First-principles data

Ga1 Se1 (#12), N at the Se position (N$_\text{Se}$), Wyck. 4i, x/a = 0.34, y/b = 0, z/c = 0.32 by r2SCAN+rVV10 with HSE06 band edges -> ZPL energy for electron capture by the 0 charge state 1.56 eV, Franck–Condon shift for electron capture at charge 0 0.28 eV, mean phonon energy ħω for electron capture at q = 0 28 meV, lower-bound estimate of the Huang–Rhys parameter S for electron trapping in charge state 0 9.9, configuration-coordinate crossing-point barrier for electron capture by the 0 charge state 1.47 eV, PL peak position for radiative electron capture by the 0 charge state 1.28 eV
Mg4Pd3Au (R-3m), (11-20) surface, 9.0 Å film by hybrid DFT (HSE06) (remark: doubtful: it includes the strain energy of another functional's geometry) -> surface formation energy 1.05 J m-2
Ca1 Cu1 F1 S1 (#129), vacant F site (Va$_\text{F}$), in the growth environment that most promotes this defect by r2SCAN with HSE06 band edges -> midgap formation energy 1.93 eV
Al4NP2Sb (P3m1) by PET-OMat-S (machine-learned potential) -> elastic stiffness constant C$_{44}$ 31.04 GPa, Poisson's ratio (Hill) 0.358, Vickers hardness H$_{V}$ from an empirical formula 3.704 GPa, v$_{L}$ (polycrystal) 5.896 km/s, v$_{t}$ (polycrystal) 2.776 km/s, elastic-constant Debye temperature T$_{D}$ 343.1 K
C1 La2 Sc2 Si2 (#139) by DFT (r2SCAN) -> ε′(633 nm) 2.4, imaginary permittivity ε″ at 633 nm 14
Cu1 In1 S3 Ti1 (#11) by r2SCAN shifted to the HSE06 gap -> calculated onset energy in excess of the band gap E$_{g}$ 0.12 eV, threshold energy for direct absorption of 10 per micrometer 1.36 eV, absorption coefficient at 589 nm from direct transitions 36 per μm, theoretical maximum power conversion efficiency of a 0.5 μm thick solar cell from direct absorption 15.1 %
Ba3 Cs2 Mo3 O20 Re2 (#82) by DFT (r2SCAN) -> calculated energy gap 3.68 eV
R-Nb$_{2}$O$_{5}$ (#12), O self-interstitial (O$_\text{i}$) by DD-RSH-CAM (remark: further charges may be stable) -> transition level (4+/3+) above E$_{v}$ 0.51 eV, transition level (4+/3+) below E$_{c}$ 4.52 eV, transition level (3+/0) above E$_{v}$ 1.91 eV, transition level (3+/0) below E$_{c}$ 3.12 eV, transition level (0/2-) above E$_{v}$ 3.08 eV, transition level (0/2-) below E$_{c}$ 1.95 eV
Y$_{3}$Sc$_{2}$Al$_{3}$O$_{12}$ garnet by DFT (r2SCAN) -> high-frequency dielectric constant 3.66, lattice contribution to the permittivity ε$_{latt}$ 10.1, refr. index 1.91, birefringence 0.000, below-gap reflectance 0.098, electronic dipole polarizability 26.3 Å³ per formula unit; vs expt.: refractive index 1.86 (garnet, at 1060 nm)
Hf6 In5 Sb1 (#65) by DFT (r2SCAN) -> imaginary part of the interband dielectric function at 0.5 eV 45, imaginary part of the interband dielectric function at 0.75 eV 28, imaginary part of the interband dielectric function at 1 eV 24, imaginary part of the interband dielectric function at 1.25 eV 24, imaginary part of the interband dielectric function at 1.5 eV 22, imaginary part of the interband dielectric function at 2 eV 20
Au6 Ba2 Ga1 Ge1 (#71) by DFT (r2SCAN) -> nearest-neighbour Au–Ga distance 2.52 Å, nearest-neighbour Au–Ge distance 2.53 Å, nearest-neighbour Ba–Au distance 3.52 Å
Ca1 O4 Sc2 (#227), Li at the Ca position (Li$_\text{Ca}$), in the growth environment that most promotes this defect by r2SCAN with HSE06 band edges -> midgap formation energy 0.28 eV
Pd5Mn2Sb (I4/mmm) by DFT (LDA) (remark: not the ground state; doubtful: it includes the strain energy of another functional's geometry) -> formation energy from the elements -0.16 eV/atom
Bi2 In8 Ir1 (#2) by DFT (r2SCAN) -> electric field gradient (EFG) V$_{zz}$ at bismuth nuclei 15.3 ×10²¹ V/m², EFG asymmetry (Bi) 0.32, magnitude of the Bi quadrupole coupling constant 156 MHz, highest-frequency Bi NQR line 25.8 MHz
Ba1 Ga1 Mg2 Ni1 (#123) by DFT (r2SCAN) -> mean ε2 over 800–2500 nm (interband only, no Drude term) 16
Bi2Ti4O11 (C2/c), electrons by r2SCAN+SOC -> thermopower at 900 K for a doping level of 1e+18 cm⁻³ -725 μV K⁻¹, thermopower at 900 K for a doping level of 1e+19 cm⁻³ -527 μV K⁻¹, thermopower at 900 K for a doping level of 1e+20 cm⁻³ -330 μV K⁻¹, thermopower at 900 K for a doping level of 1e+21 cm⁻³ -139 μV K⁻¹
Mg6 O8 Zr1 (#225), vacant Mg site (Va$_\text{Mg}$) by r2SCAN with HSE06 band edges (remark: The perfect crystal gains by a distortion that a defect or a carrier set off in another calculation, so it is probably unstable at 0 K, and these numbers are for the undistorted form) -> ZPL energy for electron capture by the -1 charge state 4.59 eV, Franck–Condon shift for electron capture at charge -1 1.34 eV, mean phonon energy ħω for electron capture at q = -1 61 meV, lower-bound estimate of the Huang–Rhys parameter S for electron trapping in charge state -1 21.8, configuration-coordinate crossing-point barrier for electron capture by the -1 charge state 1.97 eV, PL peak position for radiative electron capture by the -1 charge state 3.25 eV
Co7 Ge6 Zr4 (#229) by DFT (r2SCAN) -> electronic DOS in a window of about ±0.4 eV centered on the Fermi energy 0.526 states/eV per atom
Al1 As1 Ga2 Se3 (#8) by r2SCAN+rVV10 and r2SCAN -> highest electromechanical coupling k² in the thickness-shear mode 0.7 %, highest e$_{31}$,f under substrate clamping 0.12 C/m2, energy harvesting figure of merit in the optimum orientation 0.15 GPa
Cl5 In2 Mg1 Rb1 (#71) by r2SCAN+SOC -> E$_{g}$ (r2SCAN+SOC) 3.40 eV
Al7 In5 N7 (#156) by DFT (r2SCAN) -> ρ$_{calc}$ 5.21 g/cm^3, cohesive energy per atom 4.89 eV/atom, N(E$_{F}$) 0.11 per eV per atom
C2 S1 Ti3 (#194) by DFT (r2SCAN) -> ρ$_{calc}$ 4.73 g/cm^3, energy relative to competing phases -1 meV atom⁻¹, cohesive energy per atom 6.65 eV/atom, N(E$_{F}$) 0.22 per eV per atom
Ag3 Mg2 Zn2 (#12) by DFT (r2SCAN) -> average volume per atom 16.8 Å3/atom
As1 Ca1 Rh6 Sb3 (#187) by DFT (r2SCAN) -> Ca 3d contribution to N(E$_{F}$) in states per eV per Ca atom 0.21, Rh 4d contribution to N(E$_{F}$) in states per eV per Rh atom 0.68, Sb 5s contribution to N(E$_{F}$) in states per eV per Sb atom 0.035, Sb 5p contribution to N(E$_{F}$) in states per eV per Sb atom 0.32, As 4s contribution to N(E$_{F}$) in states per eV per As atom 0.007, As 4p contribution to N(E$_{F}$) in states per eV per As atom 0.29
SnBiSb2 (P4/mmm) by r2SCAN+rVV10 -> number of 6p electrons per bismuth atom in filled states 2.9, occupied Bi 6p band centre relative to E$_{F}$ -3.42 eV, number of 5s electrons per antimony atom in filled states 1.7, occupied Sb 5s band centre relative to E$_{F}$ -9.07 eV, number of 5p electrons per antimony atom in filled states 3.3, occupied Sb 5p band centre relative to E$_{F}$ -2.77 eV
Ca1 Cu3 Ge1 (#99) by PET-OMat-S (machine-learned potential) -> incompressibility 75 GPa
Bi1 Cu3 In2 (#38), pressure: 2.5 GPa by PBEsol+D3(BJ) -> electronic DOS in a window of about ±0.2 eV centered on the Fermi energy 0.328 states/eV per atom
orthorhombic GdCrO$_{3}$ by r2SCAN+U -> root-mean-square displacement of Gd along one axis at 0 K 0.031 Å, root-mean-square displacement of Cr along one axis at 0 K 0.034 Å, root-mean-square displacement of O along one axis at 0 K 0.053 Å
K1 La1 O3 Pd1 (#12), at T = 300 K by DFT (r2SCAN) -> median phonon mean free path for heat conduction 33 nm, median velocity of the phonons responsible for heat conduction 2.9 km/s, median relaxation time of heat-carrying phonons 11 ps
SnSi2 (P3m1) by DFT (r2SCAN) -> average volume per atom 24.7 Å3/atom
Ge1 Mg1 O3 (#61), Ge antisite on the Mg site (Ge$_\text{Mg}$), Wyckoff 8c, x = 0.15, y = 0.12, z = 0.16 by r2SCAN with HSE06 band edges (remark: further charges may be stable) -> emission FWHM at room temperature for hole capture in charge state 0 0.72 eV
TaNb2Ag6In3 (Cmmm) by DFT-PBEsol -> incompressibility 118 GPa